Calculated properties

When CaLa2O4 (space group I-42d) is calculated with r2SCAN, the unit-cell volume is 413.6 Å³, the number of atoms in the cell is 28 and the volume per atom is 14.77 Å³.
We ran r2SCAN on Sc3WZn2 (space group P4/mmm) and found that its unit-cell volume is 111.1 Å³ and its number of formula units Z is 1.